According to PET-MAD-S 1.6 (machine-learned potential), S3 Se1 Zn4 [No. 25] has a volume of the conventional unit cell of 162.7 Å³ and a number of formula units Z of 1.
According to DFT-PBEsol, Al1 As1 C2 W4 [No. 187] has a volume of the conventional unit cell of 105.7 Å³ and a number of atoms in the cell of 8.
At the DFT-r2SCAN level, Co4Pt3Pd2Ni [P4/mmm] shows a volume of the conventional unit cell of 132.2 Å³, a number of atoms in the cell of 10 and a volume per atom of 13.22 Å³.
According to optB86b-vdW, PSBr [Ama2] has a volume of the conventional unit cell (12 atoms) of 338.2 Å³.
At the r²SCAN+U level, Cu1 Na2 O2 [No. 71] shows a volume of the conventional unit cell (Z = 2) of 129.7 Å³.
At the optB88-vdW level, SnGeAs2 [Cm] shows a volume of the conventional unit cell (24 atoms) of 650.1 Å³ and a volume per atom of 27.09 Å³.
According to r²SCAN+rVV10, In2 S6 Ta3 [No. 155] has a volume of the conventional unit cell (hexagonal axes, 33 atoms) of 707.9 Å³.
According to PET-OMat-S (machine-learned potential), Hg1 Pb2 S5 Sn2 [No. 166] has a volume of the conventional unit cell (hexagonal axes, 30 atoms) of 751.2 Å³.
According to DFT-PBEsol, KNaLiAlH6 [F-43m] has a volume of the conventional unit cell of 423.1 Å³ and a number of formula units Z of 4.
At the r²SCAN+rVV10 level, RbBi2F7 [C2] shows a volume of the conventional unit cell of 330.4 Å³ and a number of atoms in the cell of 20.
At the SevenNet-0 (machine-learned potential) level, Bi1 F5 Sn1 [No. 15] shows a volume of the conventional unit cell of 600.4 Å³, a number of formula units Z of 4 and a volume per atom of 21.44 Å³.
According to DFT-PBEsol, Ag2 Ga3 Sn1 [No. 12] has a volume of the conventional unit cell of 223.0 Å³ and a number of formula units Z of 2.
According to MACE-MPA-0 (machine-learned potential), Au1 Se2 Y1 [No. 166] has a volume of the conventional unit cell (hexagonal axes) of 376.4 Å³ and a number of atoms in the cell of 12.
According to DFT-r2SCAN, Cr1 Pd12 Te3 [No. 123] has a volume of the conventional unit cell (16 atoms) of 260.2 Å³ and a volume per atom of 16.26 Å³.
At the DFT-PBE level, Ir3 Ta1 [No. 194] shows a volume of the conventional unit cell of 120.7 Å³ and a number of formula units Z of 2.
According to PET-OMat-S (machine-learned potential), Co8 Li1 Si4 Ti3 [No. 221] has a volume of the conventional unit cell (16 atoms) of 183.7 Å³.
According to DFT-PBE, Pb1 Pt2 [No. 227] has a volume of the conventional unit cell (Z = 8) of 470.4 Å³.
According to DFT-PBE, Fe1 Ge1 O6 Pb1 Ta1 [No. 216] has a volume of the conventional unit cell of 489.3 Å³ and a number of formula units Z of 4.
According to optB86b-vdW, rhombohedral diantimony tritelluride has a volume of the conventional unit cell (hexagonal axes) of 489.1 Å³, a number of atoms in the cell of 15 and a volume per atom of 32.61 Å³.
According to DFT-r2SCAN, niobium oxide phosphate [No. 85] has a volume of the conventional unit cell (14 atoms) of 169.1 Å³.
At the DFT-r2SCAN level, Ba1 Ca1 O6 Pd2 [No. 38] shows a volume of the conventional unit cell (20 atoms) of 248.1 Å³ and a volume per atom of 12.41 Å³.
According to DFT-PBEsol, HfZr2WN4 [Pmm2] has a volume of the conventional unit cell (Z = 1) of 88.96 Å³.
At the DFT-PBE level, Ce2 O6 Zn1 Zr1 [No. 225] shows a volume of the conventional unit cell of 535.7 Å³ and a number of formula units Z of 4.
At the PET-OMat-S (machine-learned potential) level, CaCd2As2 [P-3m1] shows a volume of the conventional unit cell of 123.8 Å³ and a number of formula units Z of 1.
According to PET-OMAD-S (machine-learned potential), C2 Hf1 Si1 [No. 156] has a volume of the conventional unit cell (Z = 2) of 104.1 Å³.
According to DFT-r2SCAN, BaCu2GeSe2S2 [C2] has a volume of the conventional unit cell (Z = 2) of 393.6 Å³ and a volume per atom of 24.60 Å³.
According to MACE-MPA-0 (machine-learned potential), O4 Si1 Sn1 [No. 9] has a volume of the conventional unit cell of 528.1 Å³ and a number of formula units Z of 4.
At the DFT-r2SCAN level, Cd2 Mg1 Te7 Zn4 [No. 160] shows a volume of the conventional unit cell (hexagonal axes) of 1308 Å³ and a number of atoms in the cell of 42.
At the DFT-r2SCAN level, Ba1 Hg1 Rb1 Sb1 [No. 216] shows a volume of the conventional unit cell of 605.1 Å³ and a number of atoms in the cell of 16.
According to DFT-r2SCAN, Dy1 K1 S2 [No. 166] has a volume of the conventional unit cell (hexagonal axes, Z = 3) of 309.5 Å³.
At the DFT-PBEsol level, chalcopyrite magnesium silicon diphosphide shows a volume of the conventional unit cell (16 atoms) of 331.2 Å³.
At the DFT-r2SCAN level, Mn2Au3 [I4/mmm] shows a volume of the conventional unit cell of 166.6 Å³ and a number of formula units Z of 2.